Calculated properties

crystal & symmetry & functional & plasma frequency (r2SCAN, with any SOC correction) [eV] \\
\hline
Y3Mg2Os & Cmmm & the bands' velocities (r2SCAN, with PBEsol's spin-orbit correction) & 2.32 \\
Mg3Ir2P2 & Cmcm & the bands' velocities (r2SCAN, with PBEsol's spin-orbit correction) & 1.94 \\